Computed values

Formula & Symmetry & Theory & Bulk modulus K [GPa] \\
\hline
ordered SrMg$_{0.5}$Zn$_{0.5}$ & P4/mmm & r2SCAN meta-GGA & 23 \\
Ti$_2$Ru$_3$Al & P4/mmm & r2SCAN meta-GGA & 228 \\